DFT results

Crystal	Symmetry	Case	Method	Result
PtAs2	Pa-3	-	r2SCAN meta-GGA	constant-volume heat capacity (Cv, 50 K) 14.7 J/(mol K); constant-volume heat capacity (Cv, 100 K) 41.4 J/(mol K); constant-volume heat capacity (Cv, 200 K) 63.0 J/(mol K); constant-volume heat capacity (Cv, 298 K) 69.0 J/(mol K); constant-volume heat capacity (Cv, 600 K) 73.5 J/(mol K); constant-volume heat capacity (Cv, 1000 K) 74.4 J/(mol K)
magnesium manganese chromium oxide Mg₆MnCrO₈	P4/mmm, No. 123	-	r2SCAN+U	energy above the convex hull 98 meV/atom; Fermi-level density of states 0.05 per eV per atom; unenhanced Sommerfeld coefficient γ 1.8 mJ/(mol K²); theoretical density 4.06 g/cm3
Ag-Ga compound Ag₅Ga	C2/m, No. 12	-	r2SCAN meta-GGA	energy above the convex hull 18 meV/atom; cohesive energy E_c 2.86 eV per atom; Fermi-level density of states 0.27 per eV per atom; unenhanced Sommerfeld coefficient γ 3.84 mJ/(mol K²); theoretical density 9.89 g/cm3
hexagonal lithium phosphide (Li3P)	P6₃/mmc, No. 194	-	PET-OMAD-S (machine-learned potential)	lowest zone-center optical phonon frequency (negative if imaginary) 125.4 cm-1; coefficient of linear expansion at 300 K averaged over the three principal axes 21.96 ppm/°C; α_⊥c(300 K) 25.91 ppm/°C; CTE ∥ c at 300 K 14.06 ppm/°C; average Grüneisen parameter at 300 K 1.099; C_p(300 K) 84.20 J/(mol K)
Nb-Pd compound Nb₃Pd	Pm3̄n, No. 223	-	PBEsol+DMFT	γ_el 11.400 mJ/(mol K²)
barium palladium silicide BaPd₂Si₄	I4/mmm, No. 139	-	r2SCAN meta-GGA	energy above the convex hull 95 meV/atom; cohesive energy E_c 4.59 eV per atom; Fermi-level density of states 0.55 per eV per atom; unenhanced Sommerfeld coefficient γ 9.03 mJ/(mol K²); theoretical density 5.15 g/cm3
platinum gallium oxide PtGaO₄	I4₁md, No. 109	-	r2SCAN, harmonic, at constant volume	harmonic heat capacity C_V at 298 K (r2SCAN) 107.4 J/(mol K)
Sc-Ti-Pt compound Sc₃TiPt₁₂	P4/mmm, No. 123	-	r2SCAN meta-GGA	energy above the convex hull 0.0 meV/atom; cohesive energy E_c 6.39 eV per atom; Fermi-level density of states 0.59 per eV per atom; unenhanced Sommerfeld coefficient γ 22.2 mJ/(mol K²); theoretical density 16.84 g/cm3; formation enthalpy with spin-orbit coupling -1.053 eV per atom
Ni-Co-Pd compound NiCo₄Pd	P3m1, No. 156	-	PBEsol+DMFT	γ_el 92.16 mJ/(mol K²)
Ti6MoCu	I4/mmm	-	r2SCAN meta-GGA	energy above the convex hull 49 meV/atom; cohesive energy E_c 4.73 eV per atom; Fermi-level density of states 1.06 per eV per atom; unenhanced Sommerfeld coefficient γ 19.92 mJ/(mol K²); theoretical density 5.72 g/cm3
vanadium tantalum carbide VTaC	P2₁/m, No. 11	-	PBEsol+DMFT	γ_el 2.604 mJ/(mol K²)
PbSe2	Fd-3m	-	r2SCAN, harmonic	first phonon band gap edge ratio from r2SCAN (upper/lower, 1 when there is no gap) 1.18; vibrational zero-point energy at the r²SCAN level 19.1 meV/atom; r²SCAN-calculated S_vib at 298 K 139.5 J/(mol K)
Ti4Ni15Pd	P4/mmm	-	r2SCAN meta-GGA	energy above the convex hull 44 meV/atom; cohesive energy E_c 4.97 eV per atom; Fermi-level density of states 0.54 per eV per atom; unenhanced Sommerfeld coefficient γ 25.6 mJ/(mol K²); theoretical density 8.54 g/cm3
Ti2WAl	P4/mmm	-	PBEsol+DMFT	γ_el 6.008 mJ/(mol K²)
Sr2YScNi4Zn2	C222	on the lattice of Sr2YScPt4Zn2	PBEsol+DMFT	γ_el 15.06 mJ/(mol K²)
Pd5Se	C2/m	(100) surface, 11.5 Å film	PBEsol+DMFT	γ_el 12.270 mJ/(mol K²)
hafnium chromium silicide HfCrSi	P4/nmm, No. 129	-	r2SCAN meta-GGA	energy above the convex hull 0.0 meV/atom; cohesive energy E_c 5.45 eV per atom; Fermi-level density of states 0.40 per eV per atom; unenhanced Sommerfeld coefficient γ 2.85 mJ/(mol K²); theoretical density 8.93 g/cm3; formation enthalpy with spin-orbit coupling -0.610 eV per atom
Sr₆CaZrB₆O₁₈	R3̄, No. 148	-	r2SCAN meta-GGA	constant-volume heat capacity (Cv, 50 K) 109 J/(mol K); constant-volume heat capacity (Cv, 100 K) 272 J/(mol K); constant-volume heat capacity (Cv, 200 K) 448 J/(mol K); constant-volume heat capacity (Cv, 298 K) 547 J/(mol K); constant-volume heat capacity (Cv, 600 K) 691 J/(mol K); constant-volume heat capacity (Cv, 1000 K) 752 J/(mol K)
Zr2PdAuGa2	P3m1	P3m1 order with 50% unlike pairs	PBEsol+DMFT	γ_el 7.944 mJ/(mol K²)
Mo₂YSi₂C	P4/mmm, No. 123	-	r2SCAN meta-GGA	energy above the convex hull 72 meV/atom; cohesive energy E_c 5.86 eV per atom; Fermi-level density of states 0.46 per eV per atom; unenhanced Sommerfeld coefficient γ 6.48 mJ/(mol K²); theoretical density 6.21 g/cm3
magnesium scandium nitride MgSc₃N	Pm3̄m, No. 221	-	PET-OMAD-S (machine-learned potential)	lowest zone-center optical phonon frequency (negative if imaginary) 200.4 cm-1; coefficient of linear expansion at 300 K averaged over the three principal axes 7.327 ppm/°C; average Grüneisen parameter at 300 K 1.006; C_p(300 K) 110.05 J/(mol K); S at 298.15 K 119.15 J/(mol K)
magnesium chromium fluoride MgCr₂F₁₂	P1̄, No. 2	-	r2SCAN+U+rVV10	constant-volume heat capacity (Cv, 50 K) 58 J/(mol K); constant-volume heat capacity (Cv, 100 K) 134 J/(mol K); constant-volume heat capacity (Cv, 200 K) 238 J/(mol K); constant-volume heat capacity (Cv, 298 K) 292 J/(mol K); constant-volume heat capacity (Cv, 600 K) 348 J/(mol K); constant-volume heat capacity (Cv, 1000 K) 364 J/(mol K)
Sc5Zr5As6	Amm2	-	r2SCAN meta-GGA	energy above the convex hull 34 meV/atom; cohesive energy E_c 5.30 eV per atom; Fermi-level density of states 0.45 per eV per atom; unenhanced Sommerfeld coefficient γ 17.1 mJ/(mol K²); theoretical density 6.01 g/cm3
Cr-Pt compound CrPt₅	P4/mmm, No. 123	-0.5% (001) biaxial strain	PBEsol+DMFT	γ_el 24.516 mJ/(mol K²)